Calculated properties

According to DFT (r2SCAN), HfCa2O4 (space group Pbam, #55) (at 300 K) has a frequency below which phonons contribute 50% of κL in 100 nm grains of 114 cm^-1 and a frequency below which phonons contribute 90% of κL in 100 nm grains of 294 cm^-1.
According to DFT (r2SCAN), elpasolite ScNaCs2F6 (space group Fm-3m, #225) (at 300 K) has a frequency below which phonons contribute 50% of κL in 100 nm grains of 44 cm^-1 and a frequency below which phonons contribute 90% of κL in 100 nm grains of 241 cm^-1.
According to DFT (r2SCAN), wesselsite (CuSrSi4O10) (at 300 K) has a frequency below which phonons contribute 90% of κL in 100 nm grains of 536 cm^-1.
According to DFT (r2SCAN), NbNd3O7 (space group Pnma, #62) (at 600 K) has a frequency below which phonons contribute 50% of κL in 100 nm grains of 70 cm^-1 and a frequency below which phonons contribute 90% of κL in 100 nm grains of 352 cm^-1.
At the r2SCAN+rVV10 level, Y2CaTe2Se2 (space group P2/m, #10) (at 300 K) shows a frequency below which phonons contribute 50% of κL in 100 nm grains of 61 cm^-1 and a frequency below which phonons contribute 90% of κL in 100 nm grains of 146 cm^-1.
At the DFT (r2SCAN) level, HfEuS3 (space group Pnma, #62) (at 600 K) shows a frequency below which phonons contribute 50% of κL in 100 nm grains of 53 cm^-1 and a frequency below which phonons contribute 90% of κL in 100 nm grains of 137 cm^-1.
At the r2SCAN+rVV10 level, GeO (space group Pmn2_1, #31) (at 300 K) shows a frequency below which phonons contribute 50% of κL in 100 nm grains of 83 cm^-1 and a frequency below which phonons contribute 90% of κL in 100 nm grains of 214 cm^-1.
At the DFT (r2SCAN) level, tetragonal LaOCl (space group P4/nmm, #129) (at 300 K) shows a frequency below which phonons contribute 50% of κL in 100 nm grains of 92 cm^-1 and a frequency below which phonons contribute 90% of κL in 100 nm grains of 352 cm^-1.
According to r2SCAN+rVV10, AuKSe2 (space group P4/mbm, #127) (at 300 K) has a frequency below which phonons contribute 50% of κL in 100 nm grains of 58 cm^-1 and a frequency below which phonons contribute 90% of κL in 100 nm grains of 89 cm^-1.
At the r2SCAN+U level, CrCuO2 (space group P6_3/mmc, #194) (at 600 K) shows a frequency below which phonons contribute 50% of κL in 100 nm grains of 162 cm^-1 and a frequency below which phonons contribute 90% of κL in 100 nm grains of 304 cm^-1.
At the r2SCAN+U level, Fe2Mg3O7 (space group Cmc2_1, #36) (at 600 K) shows a frequency below which phonons contribute 50% of κL in 100 nm grains of 87 cm^-1 and a frequency below which phonons contribute 90% of κL in 100 nm grains of 390 cm^-1.
According to DFT (r2SCAN), FeCo5S8 (space group F-43m, #216) (at 600 K) has a frequency below which phonons contribute 50% of κL in 100 nm grains of 91 cm^-1 and a frequency below which phonons contribute 90% of κL in 100 nm grains of 226 cm^-1.
At the DFT (r2SCAN) level, Ru2Sb3P (space group Pm) (at 300 K) shows a frequency below which phonons contribute 50% of κL in 100 nm grains of 96 cm^-1 and a frequency below which phonons contribute 90% of κL in 100 nm grains of 169 cm^-1.
According to r2SCAN+rVV10, EuPSe3 (space group P2_1/c, #14) (at 600 K) has a frequency below which phonons contribute 50% of κL in 100 nm grains of 30 cm^-1 and a frequency below which phonons contribute 90% of κL in 100 nm grains of 75 cm^-1.
At the r2SCAN+U level, maricite-type FeNaPO4 (at 300 K) shows a frequency below which phonons contribute 50% of κL in 100 nm grains of 85 cm^-1 and a frequency below which phonons contribute 90% of κL in 100 nm grains of 221 cm^-1.
At the DFT (r2SCAN) level, defect chalcopyrite Al2HgSe4 (space group I-4, #82) (at 600 K) shows a frequency below which phonons contribute 50% of κL in 100 nm grains of 31 cm^-1 and a frequency below which phonons contribute 90% of κL in 100 nm grains of 102 cm^-1.
At the r2SCAN+rVV10 level, ThNI (space group P4/nmm) (at 300 K) shows a frequency below which phonons contribute 50% of κL in 100 nm grains of 73 cm^-1 and a frequency below which phonons contribute 90% of κL in 100 nm grains of 421 cm^-1.
According to r2SCAN+rVV10, ZnHgTe2 (space group Pmn2_1, #31) (at 300 K) has a frequency below which phonons contribute 50% of κL in 100 nm grains of 51 cm^-1 and a frequency below which phonons contribute 90% of κL in 100 nm grains of 83 cm^-1.
At the DFT (r2SCAN) level, MgZn3O4 (space group Cm) (at 300 K) shows a frequency below which phonons contribute 50% of κL in 100 nm grains of 99 cm^-1 and a frequency below which phonons contribute 90% of κL in 100 nm grains of 210 cm^-1.
According to DFT (r2SCAN), GaIrRuTi (space group F-43m, #216) (at 300 K) has a frequency below which phonons contribute 50% of κL in 100 nm grains of 107 cm^-1 and a frequency below which phonons contribute 90% of κL in 100 nm grains of 213 cm^-1.
According to DFT (r2SCAN), Ca2CN2F2 (space group P-3m1, #164) (at 300 K) has a frequency below which phonons contribute 50% of κL in 100 nm grains of 129 cm^-1 and a frequency below which phonons contribute 90% of κL in 100 nm grains of 245 cm^-1.
According to r2SCAN+U, huntite-type NdFe3B4O12 (at 600 K) has a frequency below which phonons contribute 50% of κL in 100 nm grains of 108 cm^-1 and a frequency below which phonons contribute 90% of κL in 100 nm grains of 301 cm^-1.
At the DFT (r2SCAN) level, ZrHf7O16 (space group P1, #1) (at 600 K) shows a frequency below which phonons contribute 50% of κL in 100 nm grains of 78 cm^-1 and a frequency below which phonons contribute 90% of κL in 100 nm grains of 403 cm^-1.
At the r2SCAN+rVV10 level, La2GeI2 (space group R-3m, #166) (at 300 K) shows a frequency below which phonons contribute 50% of κL in 100 nm grains of 47 cm^-1 and a frequency below which phonons contribute 90% of κL in 100 nm grains of 125 cm^-1.
According to r2SCAN+U, CrYGeO5 (space group Pbam, #55) (at 600 K) has a frequency below which phonons contribute 50% of κL in 100 nm grains of 87 cm^-1 and a frequency below which phonons contribute 90% of κL in 100 nm grains of 310 cm^-1.
According to r2SCAN+U, Mn2BaO3 (space group Immm, #71) (at 300 K) has a frequency below which phonons contribute 50% of κL in 100 nm grains of 88 cm^-1 and a frequency below which phonons contribute 90% of κL in 100 nm grains of 300 cm^-1.
At the DFT (r2SCAN) level, InPO4 (space group Pnma, #62) (at 600 K) shows a frequency below which phonons contribute 50% of κL in 100 nm grains of 77 cm^-1 and a frequency below which phonons contribute 90% of κL in 100 nm grains of 281 cm^-1.
At the r2SCAN+rVV10 level, Ga2ZnTe2Se2 (space group P1, #1) (at 300 K) shows a frequency below which phonons contribute 50% of κL in 100 nm grains of 45 cm^-1 and a frequency below which phonons contribute 90% of κL in 100 nm grains of 81 cm^-1.
According to DFT (r2SCAN), type-II clathrate Si (at 300 K) has a frequency below which phonons contribute 50% of κL in 100 nm grains of 121 cm^-1 and a frequency below which phonons contribute 90% of κL in 100 nm grains of 236 cm^-1.
At the DFT (r2SCAN) level, ZnB4O7 (space group Cmcm) (at 600 K) shows a frequency below which phonons contribute 50% of κL in 100 nm grains of 136 cm^-1 and a frequency below which phonons contribute 90% of κL in 100 nm grains of 639 cm^-1.
At the r2SCAN+rVV10 level, Mg2Te3 (space group C2/c, #15) (at 300 K) shows a frequency below which phonons contribute 50% of κL in 100 nm grains of 42 cm^-1 and a frequency below which phonons contribute 90% of κL in 100 nm grains of 106 cm^-1.
At the DFT (r2SCAN) level, MoYB4 (space group Pbam, #55) (at 300 K) shows a frequency below which phonons contribute 50% of κL in 100 nm grains of 134 cm^-1 and a frequency below which phonons contribute 90% of κL in 100 nm grains of 217 cm^-1.